First-principles data

At the r2SCAN+rVV10 level, monoclinic C10H8Cl2O3 in Cc, #9 shows a mean net atomic charge of C from Bader analysis of 0.28 e, a mean net atomic charge of H from Bader analysis of 0.16 e, a mean net atomic charge of O from Bader analysis of -1.20 e and a mean net atomic charge of Cl from Bader analysis of -0.23 e.
According to PBE0, Hf on Al's site next to a vacancy of La in rhombohedral LaAlO3 in R-3c (remark: the host may rearrange around Hf_Al–v_La(0)) has a complex binding energy (energy cost of separating the pair) for (Hf_Al–v_La)^{0} formed from Hf_Al^{+1} + v_La^{-1} of 0.69 eV.
At the r2SCAN+U level, monoclinic Ni1 O6 Rh1 Sr2 in P2_1/c, #14 shows an electron effective mass at 4° from the a axis of 1.9 m₀ and a me* at 4° from the ab-plane normal of 2.9 m₀.
According to PET-OMat-S (machine-learned potential), tetragonal Al1 Ta8 in I4/mmm, #139 has a min. optical phonon freq. at Γ (imag. as negative) of 61.97 1/cm.
At the DFT (r2SCAN) level, CuZrTiSe4 in Imma shows a local magnetic moment on Zr of 0.08 μ_B and a local magnetic moment on Ti of 0.72 μ_B.
According to r2SCAN with HSE06 band edges, Mo on Ge's site in diamond-cubic Ge in Fd-3m (in the growth that favours it most) (remark: further charges may be stable) has a formation energy at the VBM for charge state 0 of 3.00 eV, a formation energy at the VBM for charge state -1 of 3.66 eV, a formation energy at the VBM for charge state -2 of 4.52 eV and a formation energy at the VBM for charge state -3 of 5.97 eV.
According to PBE0, tetragonal Ba1 Te3 in P-42_1m, #113 has a magnetic moment of 0.00 Bohr magnetons per atom.
At the PET-MAD-S 1.6 (machine-learned potential) level, trigonal Be1 S4 Te2 Zn5 in P3m1, #156 shows a compression modulus of 65 GPa.
At the DFT (LDA) level, rhombohedral Ag1 C1 O3 in R-3c, #167 ((0001) biaxial strain, ε = +3%) shows a density of states within about 0.2 eV of the Fermi energy of 0.482 states/eV per atom.
According to r2SCAN shifted to the HSE06 gap, trigonal La1 O6 Rh1 Te1 in P-31c, #163 has an absorption threshold for vertical transitions at α = 1 μm⁻¹ of 4.18 eV, a calculated absorption onset energy minus bandgap of 0.07 eV, an absorption threshold for vertical transitions at α = 10 μm⁻¹ of 4.51 eV, a direct absorption coefficient at 589 nm of 0.00 per μm and an ideal solar conversion efficiency of a 0.5 micron thick PV cell without phonon-assisted absorption of 0.0 %.
According to hybrid DFT (HSE06), a chemically disordered alloy of Cu1.75Au0.25O in Pn-3m, #224 has a calculated bandgap of 1.85 eV.
According to r2SCAN+rVV10, CsCaTaS4 in P21/m has a mean Cs Bader volume of 38.9 Å^3, a mean Ca Bader volume of 14.1 Å^3, a mean Ta Bader volume of 14.0 Å^3 and a mean S Bader volume of 34.6 Å^3.
According to DFT (r2SCAN), rhombohedral Ir1 O3 in R-3c, #167 has a ΔEf of -0.61 eV per atom.
According to DFT (r2SCAN), a self-localized hole in orthorhombic Ca2 O4 Pd1 in Pbam, #55 has a self-trapping energy EST of 0.01 eV, a level position above the VBM of 0.43 eV and a lattice deformation energy of 0.42 eV.
According to r2SCAN with HSE06 band edges, an O_P center in rhombohedral Cu4 P10 Sn1 in R3m, #160 (on the 9b lattice site at 0.16, 0.84, 0.83) (remark: further charges may be stable) has a trap level Et − Ev (+1/-1) of 0.88 eV and a trap depth Ec − Et (+1/-1) of 0.17 eV.
At the DFT (r2SCAN) level, Y12Co5Sn in Immm shows a max. atomic-sphere spin moment ms of 1.51 μ_B.
At the DFT (r2SCAN) level, tetragonal Ca1 Ir1 La1 Sr2 in P4/mmm, #123 shows a N(EF) with SOC of 0.74 per eV per atom.
According to DFT (r2SCAN), monoclinic Cu1 Pt2 S4 in P2/m, #10 has a mean on-site interatomic force constant (IFC) for Cu of 62 N/m, a mean on-site interatomic force constant (IFC) for Pt of 311 N/m and a mean on-site interatomic force constant (IFC) for S of 184 N/m.
At the r2SCAN+rVV10 level, monoclinic C6H18Cl4MnN2 in P2_1/c, #14 shows a m*e (∥ layers) of 13 m₀, a m*_DOS (electrons) of 11 m₀, an effective conduction band density of states (300 K) of 9.1e+20 cm^-3, an energy difference from the first conduction band to the next with the same spin of 0.02 eV, a hole effective mass of 14 m₀ and an in-plane hole effective mass of 9.5 m₀.
At the r2SCAN+rVV10 level, rhombohedral Br6 Hg2 Na1 Rb1 in R-3, #148 shows a hole effective mass mh* in the (001) plane of 2.5 m₀.
At the DFT (r2SCAN) level, hexagonal Ga3 Ir1 Pd2 Zn3 in P-62m, #189 shows an imaginary part of the interband dielectric function at 3 eV of 11 and an imaginary part of the interband dielectric function at 5 eV of 8.4.
According to DFT (r2SCAN), tetragonal Rh1 Ru1 Sc1 Zr1 in P4mm, #99 has a shear modulus of elasticity of 70.6 GPa, an elastic modulus (E) of 186 GPa, a Poisson's ratio (μ) of 0.31, a density ρ of 8.30 g/cm^3, a bulk modulus under hydrostatic loading of 166 GPa and a universal anisotropic index of 0.17.
At the DFT (r2SCAN) level, the 4H-SiC(000-1)/ScGa2 interface shows an interface energy per unit area of 1.48 J m⁻².
At the DFT (r2SCAN) level, the rhombohedral Co2 Fe2 Ge1(01-15) surface in R-3m, #166 (Co2 Fe2 Ge1 termination above Co2 Fe2 Ge1) shows a half the trace of the surface stress tensor (tensile positive) of 2.3 N/m.
According to r2SCAN+rVV10, Li2BaGeSe3S in Cm has an energy above hull (E_hull) of 4 meV/atom, a crystal binding energy relative to isolated atoms of 3.95 eV per atom and a density ρ of 4.16 g/cm^3.
At the DFT (r2SCAN) level, Ba3In3Al2 in Cmcm shows an ωp of 2.07 eV, a root mean square (RMS) electron velocity on the Fermi surface of 3.60 ×10⁵ m/s, an electrical resistivity times electron MFP of 44.2 ×10⁻¹⁶ Ω m², a minimum unscreened plasma frequency of 1.64 eV, a maximum plasma energy ħω_p of 2.65 eV and a product of bulk resistivity and mean free path (ρ0λ) along the optimal axis of 26.3 ×10⁻¹⁶ Ω m².
At the GW (G0W0@r2SCAN) level, monoclinic Cu1 Ga1 O1 S1 in P2_1/c, #14 shows a QP renormalization factor Z_VBM of 0.70 and a renormalisation factor Z at the conduction-band minimum of 0.77.
According to hybrid DFT (HSE06), Ba4Mo6O19 in I23 has a calculated bandgap of 1.58 eV.
According to DFT (r2SCAN), monoclinic Hg2 S2 Se1 Te1 Zn2 in Pm, #6 has a ΔEf of -0.46 eV per atom.
According to rev-vdW-DF2, rhombohedral In2 Se4 Zn1 in R3m, #160 ((0001) biaxial strain, ε = +2%) has a calculated bandgap of 0.00 eV. When unstrained In2 Se4 Zn1 (defect chalcopyrite, I-4) is measured, the band gap is 1.82 eV (photoelectric).
According to MACE-MPA-0 (machine-learned potential), tetragonal Ag5 Co1 in P4/mmm, #123 has a C44 of 44.20 GPa, a Poisson's ratio (Hill) of 0.348, a polycrystalline P-wave velocity of 3.700 km s⁻¹, a transverse elastic wave velocity in the polycrystal of 1.787 km s⁻¹ and a Debye temperature from elastic constants of 233.0 K.
According to r2SCAN+rVV10, monoclinic K2 Li1 Pa1 Te4 in P2/m, #10 has a mean net atomic charge of K from Bader analysis of 0.79 e, a mean net atomic charge of Li from Bader analysis of 0.91 e, a mean net atomic charge of Pa from Bader analysis of 1.93 e and a mean net atomic charge of Te from Bader analysis of -1.10 e.